Computed values

MgMnO2 (space group P21/m, no. 11) was studied in r²SCAN+U, where its formation energy relative to the convex hull equals 19 meV/atom and its density equals 4.55 g/cm³. Li2NdReN4 (space group Pmn21, no. 31) was studied in DFT-r2SCAN (remark: 4f levels left out), where its formation energy relative to the convex hull equals 0.0 meV/atom, its density equals 6.54 g/cm³ and its DFT+SOC formation energy equals -0.913 eV/atom. C14H16ClNO2 (space group P21, no. 4) was studied in r²SCAN+rVV10, where its formation energy relative to the convex hull equals 193 meV/atom, its energy of cohesion equals 4.82 eV/atom and its density equals 1.43 g/cm³. La8InAl7O24 (space group Pm-3m, no. 221) was studied in DFT-r2SCAN, where its formation energy relative to the convex hull equals 47 meV/atom, its energy of cohesion equals 6.65 eV/atom and its density equals 6.64 g/cm³. Within r²SCAN+rVV10, RbIn2GaI8 (space group P-3, no. 147) is found to have a formation energy relative to the convex hull of 58 meV/atom, an energy of cohesion of 2.47 eV/atom, a density of 4.39 g/cm³ and a DFT+SOC formation energy of -0.725 eV/atom. NiInPuO6 (space group P-31c, no. 163) was studied in r²SCAN+U, where its formation energy relative to the convex hull equals 47 meV/atom, its density equals 7.80 g/cm³ and its DFT+SOC formation energy equals -2.066 eV/atom. Within DFT-r2SCAN, NaFeAlH6 (space group P312, no. 149) is found to have a formation energy relative to the convex hull of 0.0 meV/atom, an energy of cohesion of 2.80 eV/atom and a density of 2.32 g/cm³. Within r²SCAN+rVV10, Ca3In2Cl8 (space group C2/m) is found to have a formation energy relative to the convex hull of 49 meV/atom, an energy of cohesion of 3.93 eV/atom and a density of 2.57 g/cm³.